First-principles data

| Formula | Symmetry | Theory | Result |
|---|---|---|---|
| DyRuSi₃ | I4mm | PBEsol | cell volume 166.1 Å³; number of atoms in the cell 10; volume per atom 16.61 Å³ |
| BiCuP₂Se₆ | C2/c | HSE06+D3 | volume of the unit cell (40 atoms) 934.4 Å³ |